Computed values

Calculations on orthorhombic Si2N2O (110) on a cubic TaC (100) substrate with r²SCAN+rVV10 (remark: this method missed its lab check) yield a static permittivity of the film along the normal of 5.94.